First-principles data

Formula  Space group  Functional  Coefficient of the T-linear term in the electronic heat capacity [mJ/(mol K²)]
ordered Hf2.5Ti0.5ZrO  I4/mmm  PBEsol+DMFT  8.575
CoFe5  Amm2  PBEsol+DMFT  27.210